DFT-PBEsol run on Al2AsGaP2 [I-4m2] (remark: without LO-TO splitting) finished: top zone-centre optical mode = 439 cm-1
hybrid DFT (HSE06) run on AsK2 [R-3m] finished: calculated VBM–CBM gap = 0.4 eV
r²SCAN, for the best-conducting or the mean polarisation run on GaMg2Pd [F-43m] finished: energy ħω_pl of the lowest plasma resonance (highest-conductivity or mean polarisation) = 1.56 eV
DFT (r2SCAN) run on BaTl2 [Imma] finished: energy relative to the most stable decomposition products = 12 meV per atom